At the PET-OMAD-S (machine-learned potential) level, Al₂CS (R3m) shows a conventional cell volume (hexagonal axes, Z = 3) of 183.8 Å³. At the rev-vdW-DF2 level, PbCuOS (P4/nmm) shows a conventional cell volume of 165.6 Å³, a number of formula units Z of 2 and a volume per atom of 20.70 Å³. According to r²SCAN, hcp Mg (P6₃/mmc) has a conventional cell volume of 45.17 Å³ and a number of atoms in the cell of 2. According to GGA-PBE, YKS₂ (R3̄m) has a conventional cell volume (hexagonal axes) of 314.1 Å³, a number of formula units Z of 3 and a volume per atom of 26.17 Å³.